First-principles data

We ran r2SCAN with HSE06 band edges on ScAs on CdSe(10-10) (remark: this method failed a lab check: a barrier's change between two contacts on one III–V crystal; this method failed a lab check: a barrier's change between two nitrides or other such compounds on Si or Ge) and found that its Schottky barrier Φn is 0.0141 eV and its Schottky barrier Φp is 1.40 eV.
We ran r²SCAN on Rh3CuB2 (Ibam) and found that its plasma energy ħω_p is 4.49 eV, its rms band velocity at the Fermi level is 4.58 ×10⁵ m/s, its ρ·λ is 11.8 ×10⁻¹⁶ Ω m², its minimum unscreened plasma frequency is 4.01 eV, its maximum plasma frequency is 4.80 eV and its ρ0λ along the best axis is 10.8 ×10⁻¹⁶ Ω m².
We ran r²SCAN on HfAuGa (F-43m) and found that its E above hull is 15 meV/atom, its cohesive energy is 4.78 eV atom⁻¹, its volumetric mass density is 12.26 g cm⁻³ and its formation energy with SOC is -0.620 eV atom⁻¹.
When the LaFeGe3 (100) surface (I4mm) (LaFeGe3-terminated, with LaFeGe3 beneath) is calculated with r²SCAN, the surface energy σ is 0.96 J m⁻².
We ran GGA-PBEsol on a Cd dopant on a Mg site (CdMg) (next to 2 Bi and 10 Mg) in Mg14MnBi (P-6m2) (on 1 of 42 sublattice sites) and found that its electronic DOS in a window of about ±0.4 eV centered on the Fermi energy is 0.485 states/eV per atom, its DOS spin polarization near EF is -21.91 %, its net μ_spin per cell is 10.22 μB and its largest local magnetic moment (spin contribution) is 3.788 μB.
We ran r²SCAN on Sc2Rh3Pt3 (Pmmm) and found that its width of the photon-energy range with hyperbolic dispersion is 0.00 eV and its absorptive part ε2 of the interband dielectric function averaged from 800 to 2500 nm is 39.
When MgAg2Ga (Fm-3m) is calculated with r²SCAN, the density of electronic states at εF is 0.20 per eV per atom.
We ran r²SCAN on YPd4In2Ga (R-3m) and found that its width of the photon-energy range with hyperbolic dispersion is 0.00 eV and its absorptive part ε2 of the interband dielectric function averaged from 800 to 2500 nm is 34.